r2SCAN run on Ti2Zr5Hf (space group Immm) finished: mean Bader basin volume (Hf) = 23.1 Å³, mean Bader basin volume (Zr) = 22.1 Å³, mean Bader basin volume (Ti) = 20.4 Å³
r2SCAN+rVV10 run on Fr4CmO4 (space group C2/m) finished: mean Bader basin volume (Fr) = 37.7 Å³, mean Bader basin volume (Cm) = 17.0 Å³, mean Bader basin volume (O) = 16.1 Å³
r2SCAN run on Sn2AlAg8 (space group P-1) finished: mean Bader basin volume (Ag) = 18.3 Å³, mean Bader basin volume (Al) = 13.2 Å³, mean Bader basin volume (Sn) = 20.8 Å³
r2SCAN run on Ti2Sc4Ge3N3 (space group C2/c) finished: mean Bader basin volume (Sc) = 10.2 Å³, mean Bader basin volume (Ti) = 9.7 Å³, mean Bader basin volume (Ge) = 24.1 Å³, mean Bader basin volume (N) = 13.5 Å³
r2SCAN run on Mg5ScLa4 (space group P4/mmm) finished: mean Bader basin volume (La) = 32.6 Å³, mean Bader basin volume (Sc) = 20.8 Å³, mean Bader basin volume (Mg) = 29.3 Å³
r2SCAN run on Au3Rh2La2 (space group C2/m) finished: mean Bader basin volume (La) = 20.8 Å³, mean Bader basin volume (Rh) = 21.1 Å³, mean Bader basin volume (Au) = 21.5 Å³
r2SCAN run on Rh9Mo2V (space group P4/mmm) finished: mean Bader basin volume (V) = 9.3 Å³, mean Bader basin volume (Mo) = 12.5 Å³, mean Bader basin volume (Rh) = 14.6 Å³
r2SCAN run on InCu2Sr2 (space group Cmmm) finished: mean Bader basin volume (Sr) = 20.6 Å³, mean Bader basin volume (Cu) = 24.2 Å³, mean Bader basin volume (In) = 40.8 Å³
r2SCAN run on Mo3Zr (space group P4/mmm) finished: mean Bader basin volume (Zr) = 14.2 Å³, mean Bader basin volume (Mo) = 17.9 Å³
r2SCAN+rVV10 run on SrBaSeF2 (space group P4mm) finished: mean Bader basin volume (Ba) = 26.9 Å³, mean Bader basin volume (Sr) = 18.9 Å³, mean Bader basin volume (Se) = 46.2 Å³, mean Bader basin volume (F) = 16.8 Å³
r2SCAN+rVV10 run on HoRbBr4 (space group C2/c) finished: mean Bader basin volume (Rb) = 28.8 Å³, mean Bader basin volume (Ho) = 15.5 Å³, mean Bader basin volume (Br) = 41.2 Å³
r2SCAN run on MgPtSbO6 (space group P-31c) finished: mean Bader basin volume (Mg) = 5.0 Å³, mean Bader basin volume (Pt) = 11.8 Å³, mean Bader basin volume (Sb) = 9.1 Å³, mean Bader basin volume (O) = 12.7 Å³
r2SCAN run on Zn3(AsO4)2 (space group C2/c) finished: mean Bader basin volume (Zn) = 10.9 Å³, mean Bader basin volume (As) = 7.7 Å³, mean Bader basin volume (O) = 15.6 Å³
r2SCAN+rVV10 run on Pb3Po2Br2 (space group C2/m) finished: mean Bader basin volume (Pb) = 28.2 Å³, mean Bader basin volume (Po) = 46.7 Å³, mean Bader basin volume (Br) = 39.3 Å³
r2SCAN run on ScLi3Br4Cl2 (space group C2) finished: mean Bader basin volume (Li) = 3.9 Å³, mean Bader basin volume (Sc) = 10.0 Å³, mean Bader basin volume (Br) = 37.7 Å³, mean Bader basin volume (Cl) = 32.3 Å³
r2SCAN run on Ti8FeSi2 (space group Immm) finished: mean Bader basin volume (Ti) = 12.4 Å³, mean Bader basin volume (Fe) = 21.9 Å³, mean Bader basin volume (Si) = 24.3 Å³